First-principles data

At the AM05 level, V4FeCo5Al2 (space group I4/mmm) (remark: another spin order may be lower) shows a magnetic moment per formula unit of 6.22 μB.

According to PBEsol, 1T-TiSe2 has a net magnetic moment of 0.00 μB per formula unit.